Computed values

formula & space group & method & result \\
\hline
KZnAs & P-6m2 & r2SCAN meta-GGA & unit cell volume (3 atoms) 79.14 Å³; volume per atom 26.38 Å³ \\
hexagonal YTi3 & P6_3/mmc, no. 194 & optPBE-vdW & unit cell volume 165.8 Å³; number of atoms in the cell 8 \\
triclinic MgCdZn4S2Se4 & P1, no. 1 & MACE-MPA-0 (machine-learned potential) & unit cell volume 287.7 Å³; number of formula units Z 1 \\
tetragonal InScPI & P4mm, no. 99 & rev-vdW-DF2 & unit cell volume (Z = 1) 119.8 Å³ \\
ZrTiO4 & C2/c & r2SCAN meta-GGA & unit cell volume (24 atoms) 254.9 Å³; volume per atom 10.62 Å³ \\
tetragonal Ta4SbSe & P4mm, no. 99 & r2SCAN meta-GGA & unit cell volume 120.0 Å³; number of formula units Z 1 \\
Y5Rh2Au & I4/mcm & r2SCAN meta-GGA & unit cell volume 778.9 Å³; number of atoms in the cell 32 \\
monoclinic HfTi2N3 & C2/m, no. 12 & MACE-MPA-0 (machine-learned potential) & unit cell volume 249.3 Å³; number of formula units Z 4 \\
orthorhombic W2S3Se & Pmm2, no. 25 & GFN1-xTB (tight binding) & unit cell volume (12 atoms) 209.5 Å³; volume per atom 17.46 Å³ \\
Zr3NbO & Pm-3m & r2SCAN meta-GGA & unit cell volume (5 atoms) 90.35 Å³ \\
PbLu3V4O16 & I-42d & r2SCAN meta-GGA & unit cell volume (96 atoms) 1253 Å³; volume per atom 13.05 Å³ \\
rhombohedral CsSbBr6 & R-3, no. 148 & GGA-PBEsol & unit cell volume (hexagonal axes) 822.5 Å³; number of formula units Z 3 \\